Simulation summary

Within r2SCAN meta-GGA, monoclinic KLiO2Zn (space group C2/m) is found to have a volume of the unit cell (20 atoms) of 254.2 Å³.
Within vdW-DF3-opt2, Sn3P4 (space group P-43m) is found to have a unit cell volume of 174.2 Å³ and a number of atoms in the cell of 7.
rhombohedral CO2 (space group R-3c) was studied in optPBE-vdW, where its conventional cell volume (hexagonal axes) equals 1052 Å³ and its number of formula units Z equals 24.
Within PET-MAD-S 1.6 (machine-learned potential), tetragonal Hg2STe (space group I-42d) is found to have a unit-cell volume of 487.5 Å³, a number of atoms in the cell of 16 and a volume per atom of 30.47 Å³.
Within SevenNet-l3i5 (machine-learned potential), rhombohedral Cu2IrPt (space group R3m) is found to have a unit cell volume (hexagonal axes, Z = 3) of 166.2 Å³.
Sr2ZnCd3Pb2Si2 (space group C2) was studied in DFT (PBEsol), where its unit-cell volume equals 494.8 Å³ and its number of formula units Z equals 2.
monoclinic Au5V (space group P2/m) was studied in HSE06 hybrid DFT, where its unit cell volume (Z = 1) equals 104.5 Å³.
Within WC, CsZnTlH4 (space group I4mm) is found to have a volume of the conventional unit cell (Z = 2) of 226.3 Å³.
Within DFT (PBEsol), rhombohedral BeSe4Zn3 (space group R3m) is found to have a cell volume (hexagonal axes, 24 atoms) of 505.2 Å³.
Within PET-OMat-S (machine-learned potential), orthorhombic Ca2NiPd (space group Immm) is found to have a volume of the conventional unit cell of 168.5 Å³, a number of atoms in the cell of 8 and a volume per atom of 21.06 Å³.
orthorhombic BaO6SrTiZr (space group Pmm2) was studied in rigid-ion Morse (force field) (remark: doubtful), where its cell volume (10 atoms) equals 134.9 Å³.
trigonal AuCoIn3 (space group P3m1) was studied in r2SCAN meta-GGA, where its volume of the conventional unit cell (Z = 1) equals 97.69 Å³.
tetragonal Br10KLiSn4 (space group I422) was studied in optB88-vdW, where its unit cell volume equals 998.3 Å³ and its number of formula units Z equals 2.
monoclinic Al4HfMgN6 (space group Cm) was studied in PET-OMAD-S (machine-learned potential), where its unit cell volume equals 274.4 Å³ and its number of formula units Z equals 2.
monoclinic Cl6K2NaTl (space group P21/c) was studied in r²SCAN+rVV10, where its cell volume V (20 atoms) equals 538.2 Å³.
triclinic Al5As4In3P4 (space group P1) was studied in DFT (PBE), where its volume of the unit cell (16 atoms) equals 386.0 Å³ and its volume per atom equals 24.12 Å³.
Within DFT (PBE), cubic AgPt2 (space group Fd-3m) is found to have a cell volume of 419.5 Å³ and a number of atoms in the cell of 24.
C17H16O4S (space group Cc) was studied in r²SCAN+rVV10, where its cell volume V equals 1467 Å³ and its number of atoms in the cell equals 152.
Within MACE-MPA-0 (machine-learned potential), tetragonal Ge2La2OY2 (space group I4/mmm) is found to have a unit cell volume of 343.1 Å³ and a number of atoms in the cell of 14.
hexagonal N3TaW2 (space group P-6m2) was studied in PET-OMAD-S (machine-learned potential), where its unit cell volume equals 61.72 Å³ and its number of formula units Z equals 1.
Within r2SCAN meta-GGA, cubic HfO3Pb is found to have a cell volume V (Z = 1) of 69.86 Å³.
Within MACE-MPA-0 (machine-learned potential), hexagonal CdTi2 (space group P63/mmc) is found to have a unit cell volume (Z = 2) of 110.7 Å³ and a volume per atom of 18.44 Å³.
Within N12, tetragonal Ge3LaPt (space group I4mm) is found to have a volume of the unit cell of 195.4 Å³, a number of formula units Z of 2 and a volume per atom of 19.54 Å³.
orthorhombic Mo2PtRh (space group Pmm2) was studied in SevenNet-0 (machine-learned potential), where its unit-cell volume (Z = 1) equals 60.84 Å³ and its volume per atom equals 15.21 Å³.
Within PBEsol+D3(BJ), Mg2Hg3S5 (space group I-4m2) (remark: doubtful: it relaxed to a cell whose proportions differ from the given one's by over 8%) is found to have a volume of the conventional unit cell (20 atoms) of 463.1 Å³.
Within r2SCAN meta-GGA, monoclinic C2O6Y2 (space group C2/m) is found to have a cell volume of 240.2 Å³ and a number of atoms in the cell of 20.
Within DFT (PBEsol), orthorhombic PtSn4 (space group Ccce) is found to have a cell volume V (Z = 4) of 466.4 Å³.
Within r²SCAN+rVV10, hexagonal InS4Ta (space group P63/mmc) is found to have a volume of the conventional unit cell of 252.2 Å³ and a number of atoms in the cell of 12.
tetragonal CaO6SrTiZr (space group P-421m) was studied in r2SCAN meta-GGA, where its unit cell volume equals 250.2 Å³, its number of atoms in the cell equals 20 and its volume per atom equals 12.51 Å³.
hexagonal MnSiV (space group P-62m) was studied in r2SCAN meta-GGA, where its volume of the conventional unit cell (9 atoms) equals 114.8 Å³ and its volume per atom equals 12.75 Å³.
Within r2SCAN meta-GGA, orthorhombic LaY8 (space group Fmm2) is found to have a cell volume (36 atoms) of 1234 Å³.
Within CHGNet 0.3.0 (machine-learned potential), rhombohedral AlIn2MnO6 (space group R3) is found to have a conventional cell volume (hexagonal axes, 30 atoms) of 335.3 Å³.